Calculated properties

DFT-r2SCAN run on Nb8LaN in P4/nmm finished: unit cell volume = 379.8 Å³, number of formula units Z = 2
DFT-r2SCAN run on IrVO4 in I41md finished: unit cell volume (Z = 4) = 246.7 Å³
DFT-r2SCAN run on Hf3N2 in P-3m1 finished: unit cell volume (Z = 1) = 69.10 Å³, volume per atom = 13.82 Å³
r2SCAN+rVV10 run on SnPb3Sr2Se6 in C2/m finished: unit cell volume = 701.3 Å³, number of formula units Z = 2, volume per atom = 29.22 Å³
DFT-r2SCAN run on Ni5Th in P6/mmm finished: unit cell volume (Z = 1) = 82.08 Å³
DFT-r2SCAN run on Fe6MgGe6 in P6/mmm finished: unit cell volume = 179.9 Å³, number of atoms in the cell = 13, volume per atom = 13.84 Å³
PET-MAD-S 1.6+D3(BJ) (machine-learned potential) run on InPCl6 in P312 finished: unit cell volume = 200.8 Å³, number of formula units Z = 1
r2SCAN+U+rVV10 run on Cu3FeGaRh3O9 in P3m1 finished: unit cell volume = 192.4 Å³, number of formula units Z = 1